When G-phase Ge7Ni16Sc6 is calculated with r2SCAN, from the Fermi surface, the average Drude plasma frequency is 2.84 eV.
When CaAuP (P63/mmc) is calculated with r2SCAN, from the Fermi surface, the average Drude plasma frequency is 1.23 eV.
We ran r2SCAN, from the Fermi surface on orthorhombic AsRh4Si3 (Cmc21) and found that its average Drude plasma frequency is 3.13 eV.
We ran r2SCAN, from the Fermi surface on tetragonal GaGe2 (I41/amd) and found that its average Drude plasma frequency is 4.66 eV.
When rhombohedral AlGaZn2 (R3m) is calculated with r2SCAN+rVV10, from the Fermi surface, the average Drude plasma frequency is 9.95 eV.
When tetragonal Al3Cu2Ga (P-4m2) is calculated with r2SCAN, from the Fermi surface, the average Drude plasma frequency is 8.00 eV.
We ran r2SCAN+rVV10, from the Fermi surface on Sb5Se5S2 (C2/m) and found that its average Drude plasma frequency is 2.84 eV.
We ran r2SCAN, from the Fermi surface on Mg2SnN (P63/mmc) and found that its average Drude plasma frequency is 6.11 eV.